Calculated properties

Dy1 O2 Rb1 [R-3m], H<sub>i</sub>, in the growth that favours it most by r2SCAN with HSE06 band edges → defect formation energy at the valence band maximum (q = +1) -1.47 eV, defect formation energy at the valence band maximum (q = -1) 5.70 eV
S3 Sn1 Zr1 [Pnma], V<sub>S</sub>, site 4c at 0.27 0.25 0.22, in the growth that favours it most by r2SCAN+rVV10 with HSE06 band edges (remark: further charges may be stable) → defect formation energy at the valence band maximum (q = +2) -0.12 eV, defect formation energy at the valence band maximum (q = +1) 0.72 eV, defect formation energy at the valence band maximum (q = 0) 1.73 eV